K2NiF4-type Rb2MgF4 [I4/mmm]; r2SCAN+rVV10; volume of the unit cell 221.9 Å³; number of atoms in the cell 14
hexagonal Br<sub>9</sub>Cs<sub>3</sub>Mo<sub>2</sub> [No. 194]; r2SCAN+U+rVV10; unit cell volume 938.6 Å³; number of atoms in the cell 28; volume per atom 33.52 Å³
cubic perovskite rubidium lead iodide; DFT (r2SCAN); cell volume 254.3 Å³; number of formula units Z 1; volume per atom 50.87 Å³
trigonal O<sub>6</sub>Rh<sub>2</sub>Sr [No. 162]; SevenNet-0 (machine-learned potential); conventional cell volume 128.3 Å³; number of atoms in the cell 9; volume per atom 14.25 Å³
Cs2AlH4F [P4/mmm]; vdW-DF; volume of the conventional unit cell (8 atoms) 169.0 Å³
Y3Sc2Al3O12 [Ia-3d]; vdW-DF3-opt2; cell volume V (Z = 8) 1878 Å³
monoclinic CaO<sub>5</sub>Sc<sub>2</sub>Sr [No. 11]; DFT (r2SCAN); unit-cell volume 922.3 Å³; number of formula units Z 8; volume per atom 12.81 Å³
cubic Li<sub>3</sub>Tl [No. 225]; DFT-PBEsol; volume of the unit cell 285.9 Å³; number of atoms in the cell 16
cubic hafnium disulfide [No. 227]; DFT (r2SCAN); unit cell volume (Z = 16) 1102 Å³; volume per atom 22.95 Å³
gamma-lithium beryllium silicate; DFT-PBE; unit cell volume (32 atoms) 297.0 Å³; volume per atom 9.280 Å³
monoclinic STe [No. 5]; optB88-vdW; unit cell volume (Z = 6) 344.6 Å³
orthorhombic As<sub>3</sub>PZn<sub>2</sub> [No. 36]; DFT-PBEsol; volume of the conventional unit cell (24 atoms) 512.8 Å³
cubic ruthenium [No. 225]; MACE-MPA-0 (machine-learned potential); cell volume V (4 atoms) 56.14 Å³; volume per atom 14.04 Å³
Ga3P2As [I-4m2]; DFT (r2SCAN); unit cell volume 252.5 Å³; number of atoms in the cell 12; volume per atom 21.04 Å³
BaAl2HfO6 [P4/mmm]; DFT-PBEsol; unit cell volume 103.9 Å³; number of atoms in the cell 10
rhombohedral Co<sub>2</sub>Ir<sub>3</sub> [No. 166]; DFT (r2SCAN); cell volume (hexagonal axes) 196.5 Å³; number of formula units Z 3; volume per atom 13.10 Å³